CH3|Si1Ge1|H at −1.5% strain with 18×10¹² electrons per cm² was studied in VASP (PBE, rigid bands), where its gate voltage equals 3.52 V and its capacitive equivalent oxide thickness (CET) equals 1.63 nm.